MoNb5GeSb (Pmm2, orthorhombic) by r2SCAN -> volume of the conventional unit cell (Z = 1) 138.9 Å³